Cl6CrMnNa (No. 163); r2SCAN+U; effective density of valence states at 300 K: 3.8e+20 per cm³; distance to the next valence band of its spin: 0.00 eV; distance to the valence top of the other spin: 0.90 eV
O6TaV2 (No. 38); r2SCAN+U; effective density of valence states at 300 K: 7.9e+19 per cm³; distance to the next valence band of its spin: 0.26 eV; distance to the valence top of the other spin: 1.70 eV
MnO4Sb (No. 60); r2SCAN+U; effective density of valence states at 300 K: 1.9e+20 per cm³; distance to the next valence band of its spin: 0.00 eV; distance to the valence top of the other spin: 1.26 eV
CuMnRb2Se4 (No. 70); r2SCAN+rVV10; effective density of valence states at 300 K: 1.6e+20 per cm³; distance to the next valence band of its spin: 0.00 eV; distance to the valence top of the other spin: 0.17 eV
CoCr2Fe3O24P6 (No. 146); r2SCAN+U; effective density of valence states at 300 K: 7e+20 per cm³; distance to the next valence band of its spin: 0.00 eV; distance to the valence top of the other spin: 0.02 eV
BrGdO4W (No. 2); r²SCAN; effective density of valence states at 300 K: 2.1e+20 per cm³; distance to the next valence band of its spin: 0.59 eV; distance to the valence top of the other spin: 0.03 eV
B2GeNiO6 (No. 148); r2SCAN+U; effective density of valence states at 300 K: 3.3e+20 per cm³; distance to the next valence band of its spin: 0.16 eV; distance to the valence top of the other spin: 0.13 eV
F8Li2NaPd (No. 10); r²SCAN; effective density of valence states at 300 K: 5.9e+20 per cm³; distance to the next valence band of its spin: 0.29 eV; distance to the valence top of the other spin: 0.00 eV